At the r2SCAN+rVV10 level, Y6IrSb2 (P-62m) shows an energy above the convex hull of 19 meV atom⁻¹, a cohesive energy of 5.28 eV atom⁻¹, a total density of states (TDOS) at EF of 0.43 per eV per atom, a bare linear specific-heat coefficient γb of 9.09 mJ/(mol K²), a theoretical density of 6.61 g/cm^3 and a spin-orbit-corrected formation energy per atom of -0.915 eV atom⁻¹.
At the PBEsol+DMFT level, Zr3NiCu2Al3 (P-62m) shows an electronic specific-heat coefficient γ of 11.745 mJ/(mol K²).